formula	space group	case	method	result
Mg2MoO6Sc	No. 12	-	AM05	mean density of states in a window of roughly ±0.2 eV centred on E_F 0.284 states/eV per atom; near-E_F spin polarization 76.46 %; maximum local spin moment 0.730 Bohr magnetons
InNSc2	No. 63	-	MS1	mean density of states in a window of roughly ±0.2 eV centred on E_F 0.652 states/eV per atom
Au2Ge2ScY(11-20) slab	No. 156	4.4-Å-thick slab	r2SCAN+D3(BJ)+SOC	mean density of states in a window of roughly ±0.2 eV centred on E_F 0.285 states/eV per atom
Pd7Pb	Fm-3m	-	r2SCAN	mean density of states in a window of roughly ±0.2 eV centred on E_F 1.185 states/eV per atom; G_VRH 36.51 GPa; Hill-averaged Young's modulus 102.0 GPa; elastic stiffness constant C11 186.9 GPa; elastic stiffness constant C12 153.6 GPa; elastic stiffness constant C44 61.28 GPa